At the HSEsol level, CaIn₄Te₃ (I4/mcm, tetragonal) shows a unit cell volume of 937.9 Å³ and a number of formula units Z of 4.
According to r²SCAN+SOC, CuIrTi₄ (P4/mmm, tetragonal) has a unit cell volume (6 atoms) of 92.04 Å³.
At the r²SCAN+rVV10 level, AlBi₂O₅ (Cc, monoclinic) shows a unit cell volume of 819.2 Å³ and a number of formula units Z of 8.
At the rev-vdW-DF2 level, AsRuSb (Pmn2₁, orthorhombic) shows a unit cell volume of 118.9 Å³, a number of atoms in the cell of 6 and a volume per atom of 19.81 Å³.